Simulation summary

crystal; symmetry; theory; result
BaCa2SnBr8; #10; r2SCAN+rVV10; "mean Ba Bader volume 28.0 Å³; mean Ca Bader volume 14.1 Å³; mean Sn Bader volume 23.5 Å³; mean Br Bader volume 42.1 Å³"
VPtSSe3; Pm; rev-vdW-DF2+SOC; computed band gap 0.0 eV